Calculated properties

[PET-MAD-S 1.6 (machine-learned potential)] NaAgBr6 in R-3, #148: unit cell volume (hexagonal axes, 24 atoms) = 709.3 Å³, volume per atom = 29.56 Å³
[SevenNet-0 (machine-learned potential)] PrRuSi in P4/nmm, #129: volume of the conventional unit cell = 126.6 Å³, number of atoms in the cell = 6
[GGA-PBEsol] Ta2InC in R3m, #160: volume of the unit cell (hexagonal axes, 12 atoms) = 182.9 Å³
[r²SCAN] KTlBa2Br6 in R3, #146: unit cell volume (hexagonal axes) = 1285 Å³, number of formula units Z = 3, volume per atom = 42.83 Å³
[r²SCAN] ScAg2Al in P63/mmc, #194: unit cell volume = 148.5 Å³, number of formula units Z = 2
[r²SCAN] AgBiTe in C2/c: unit cell volume (Z = 8) = 730.1 Å³, volume per atom = 30.42 Å³
[r²SCAN] GaAl6P4As3 in R3m, #160: volume of the unit cell (hexagonal axes) = 900.9 Å³, number of formula units Z = 3
[GGA-PBEsol] orthorhombic TiNiSi: unit-cell volume = 153.6 Å³, number of atoms in the cell = 12